Q: What does HSE give for polonium dioxide (space group Fm-3m) (+2% (001) biaxial strain)?
A: The wavenumber of the lowest-lying optical phonon at the Brillouin zone centre (negative if imaginary) is -111.3 cm⁻¹.

Q: What does MACE-MPA-0 (machine-learned potential) give for η-AuSn₄ (space group Ccce) (-1.6% [001] uniaxial strain)?
A: The wavenumber of the lowest-lying optical phonon at the Brillouin zone centre (negative if imaginary) is 17.10 cm⁻¹.

Q: What does DFT-LDA give for I₄K₂Te (space group I4/mmm)?
A: The wavenumber of the lowest-lying optical phonon at the Brillouin zone centre (negative if imaginary) is 34.91 cm⁻¹, the orientationally averaged electronic relative permittivity εr,∞ is 5.168 and the mean long-wavelength refractive index is 2.273.

Q: What does r²SCAN give for Co₂MnSn (space group Fm-3m) (+1.5% [110] uniaxial strain)?
A: The wavenumber of the lowest-lying optical phonon at the Brillouin zone centre (negative if imaginary) is 199.1 cm⁻¹.

Q: What does PET-OMat-S (machine-learned potential) give for Co₂PbSn₃ (space group Fmm2)?
A: The wavenumber of the lowest-lying optical phonon at the Brillouin zone centre (negative if imaginary) is 86.38 cm⁻¹.

Q: What does HSE give for WC-type niobium nitride (space group P-6m2) ([11-20], [0001] shear strain component = +2.4%)?
A: The wavenumber of the lowest-lying optical phonon at the Brillouin zone centre (negative if imaginary) is 525.0 cm⁻¹.

Task: estimate the Stillinger-Weber (force field) result for Cd₂S₂Te₃Zn₃ (space group R3m) (+0.8% (0001) biaxial strain).
Answer: wavenumber of the lowest-lying optical phonon at the Brillouin zone centre (negative if imaginary) 36.36 cm⁻¹

Q: What does HSE give for AgCa₂Si (space group Fm-3m)?
A: The wavenumber of the lowest-lying optical phonon at the Brillouin zone centre (negative if imaginary) is 77.40 cm⁻¹.

Task: estimate the r²SCAN result for GaRuSr₂ (space group R3m) (+1.5% (0001) biaxial strain).
Answer: wavenumber of the lowest-lying optical phonon at the Brillouin zone centre (negative if imaginary) 71.56 cm⁻¹

Task: estimate the r2SCAN+D3(BJ) result for LuO₈Ta₂Y (space group C2).
Answer: wavenumber of the lowest-lying optical phonon at the Brillouin zone centre (negative if imaginary) 109.6 cm⁻¹, orientationally averaged electronic relative permittivity εr,∞ 4.360 and mean long-wavelength refractive index 2.088

Q: What does PET-OMat-S (machine-learned potential) give for Au₂InSb₂Sn (space group R3m)?
A: The wavenumber of the lowest-lying optical phonon at the Brillouin zone centre (negative if imaginary) is 29.64 cm⁻¹.

Q: What does HSE give for Nb₄Pt (space group Fmmm)?
A: The wavenumber of the lowest-lying optical phonon at the Brillouin zone centre (negative if imaginary) is 54.48 cm⁻¹.

Task: estimate the r²SCAN result for LuO₂Rb (space group P6₃/mmc).
Answer: wavenumber of the lowest-lying optical phonon at the Brillouin zone centre (negative if imaginary) 40.35 cm⁻¹, orientationally averaged electronic relative permittivity εr,∞ 3.558, mean long-wavelength refractive index 1.886 and optical birefringence (extraordinary minus ordinary) -0.094

Q: What does GGA-PBEsol give for BrF₅MnRb₂ (space group I4mm)?
A: The wavenumber of the lowest-lying optical phonon at the Brillouin zone centre (negative if imaginary) is -25.95 cm⁻¹.

Q: What does r²SCAN give for AgKO₂ (space group C2/c) ((001) plane strained biaxially by +1.5%, remaining dimensions unchanged)?
A: The wavenumber of the lowest-lying optical phonon at the Brillouin zone centre (negative if imaginary) is 94.70 cm⁻¹, the orientationally averaged electronic relative permittivity εr,∞ is 3.703 and the mean long-wavelength refractive index is 1.924.

Task: estimate the GGA-PBEsol result for HfLa₂N (space group Immm).
Answer: wavenumber of the lowest-lying optical phonon at the Brillouin zone centre (negative if imaginary) 99.87 cm⁻¹

Task: estimate the PET-OMAD-S (machine-learned potential) result for Mo₃N₄Zr₃ (space group R32).
Answer: wavenumber of the lowest-lying optical phonon at the Brillouin zone centre (negative if imaginary) 135.5 cm⁻¹

Task: estimate the HSE result for HgMg₃Te₄ (space group P-43m) (at 4 GPa).
Answer: wavenumber of the lowest-lying optical phonon at the Brillouin zone centre (negative if imaginary) 21.88 cm⁻¹

Task: estimate the HSE result for As₂BaRh₂ (space group I4/mmm) (at the lattice parameters of BaRh₂P₂).
Answer: wavenumber of the lowest-lying optical phonon at the Brillouin zone centre (negative if imaginary) 100.4 cm⁻¹

Task: estimate the PET-OMat-S (machine-learned potential) result for BC₃W₃ (space group Imm2).
Answer: wavenumber of the lowest-lying optical phonon at the Brillouin zone centre (negative if imaginary) -257.4 cm⁻¹

Task: estimate the rVV10 result for GeSH2 (space group Cm) (remark: doubtful).
Answer: wavenumber of the lowest-lying optical phonon at the Brillouin zone centre (negative if imaginary) 57.31 cm⁻¹

Q: What does GGA-PBEsol give for CaMgSn (space group P6₃mc)?
A: The wavenumber of the lowest-lying optical phonon at the Brillouin zone centre (negative if imaginary) is 86.18 cm⁻¹.

Q: What does DFT-LDA give for BiBrZn (space group Cmcm) (at the lattice parameters of ZnBiI)?
A: The wavenumber of the lowest-lying optical phonon at the Brillouin zone centre (negative if imaginary) is 19.14 cm⁻¹.

Task: estimate the GGA-PBEsol result for CoLuOP (space group P4/nmm) (+0.75% (001) biaxial strain).
Answer: wavenumber of the lowest-lying optical phonon at the Brillouin zone centre (negative if imaginary) 69.19 cm⁻¹

Q: What does GGA-PBEsol give for BeMg₃SeTe₃ (space group P3m1)?
A: The wavenumber of the lowest-lying optical phonon at the Brillouin zone centre (negative if imaginary) is 29.67 cm⁻¹, the orientationally averaged electronic relative permittivity εr,∞ is 5.924 and the mean long-wavelength refractive index is 2.434.

Q: What does HSE give for CaHg2 (space group Imma) (remark: doubtful)?
A: The wavenumber of the lowest-lying optical phonon at the Brillouin zone centre (negative if imaginary) is 11.78 cm⁻¹.

Q: What does r²SCAN give for SSn₃ (space group R-3c)?
A: The wavenumber of the lowest-lying optical phonon at the Brillouin zone centre (negative if imaginary) is -130.2 cm⁻¹.

Task: estimate the r²SCAN result for Li2TlPO4 (space group I-42m) (-1.5% uniaxial strain along [100], other dimensions held).
Answer: wavenumber of the lowest-lying optical phonon at the Brillouin zone centre (negative if imaginary) 53.01 cm⁻¹

Q: What does HSE give for C₂Mo₃P₂Ti (space group P3m1)?
A: The wavenumber of the lowest-lying optical phonon at the Brillouin zone centre (negative if imaginary) is 105.5 cm⁻¹.

Q: What does HSE give for BiCu₂LaO₂Se₂ (space group P4mm) ((100) plane strained biaxially by +1.5%, remaining dimensions unchanged)?
A: The wavenumber of the lowest-lying optical phonon at the Brillouin zone centre (negative if imaginary) is 18.56 cm⁻¹.

Q: What does GGA-PBEsol give for Br₆InRbZn (space group P312)?
A: The wavenumber of the lowest-lying optical phonon at the Brillouin zone centre (negative if imaginary) is 42.69 cm⁻¹, the orientationally averaged electronic relative permittivity εr,∞ is 3.394, the mean long-wavelength refractive index is 1.842 and the optical birefringence (extraordinary minus ordinary) is -0.211.

Q: What does PET-OMat-S (machine-learned potential) give for ZrTiFe2 (space group P4/mmm)?
A: The wavenumber of the lowest-lying optical phonon at the Brillouin zone centre (negative if imaginary) is 120.7 cm⁻¹.